First-principles data

Cu$_{3}$NbSe$_{4}$(100) deposited on cubic C(100) was studied in r²SCAN+rVV10, where its minimum atom–atom distance between film and substrate equals 1.95 angstrom.
Within r2SCAN, W$_{2}$OsB$_{2}$ (space group Pnnm) is found to have a heat of formation of -0.27 eV per atom.
Within PET-MAD-S 1.6 (machine-learned potential), Sc$_{2}$RhZn (space group P4/mmm) is found to have a heat of formation of -0.76 eV per atom.
BaAl$_{2}$SiS$_{6}$ (space group P1) (temperature: 600 K) was studied in r2SCAN, where its median mean free path of heat carriers equals 4.3 nm, its median heat-carrier speed equals 2.0 km/s and its median τ of heat-carrying phonons equals 2.1 ps.
BiBSe$_{3}$O$_{9}$ (space group P2$_{1}$/c) was studied in r2SCAN, where its mean atoms-in-molecules (AIM) basin volume for Bi equals 17.1 Å3, its mean atoms-in-molecules (AIM) basin volume for B equals 1.2 Å3, its mean atoms-in-molecules (AIM) basin volume for Se equals 14.5 Å3 and its mean atoms-in-molecules (AIM) basin volume for O equals 14.2 Å3.
Within r²SCAN + SOC, C8H16N6O6S2 (space group P-1) is found to have a SOC-induced valence-band spin splitting of 0.00 meV, a valence-band spin-splitting coefficient α of 0.00 eV Å, a conduction band spin-splitting energy of 0.00 meV and a spin-splitting coefficient α for conduction electrons of 0.00 eV Å.
Ra$_{2}$CuMn(P$_{2}$O$_{7}$)$_{2}$ (space group P1) was studied in HSE06, where its calculated minimum direct band gap equals 2.62 eV and its calculated energy gap including spin-orbit interaction equals 2.60 eV.
C$_{10}$H$_{10}$BCl$_{3}$CuF$_{4}$N$_{2}$S$_{2}$ (space group P$\bar{1}$) was studied in r²SCAN+rVV10, where its electron effective mass along an axis tilted 9 degrees from [110] equals 21 m₀.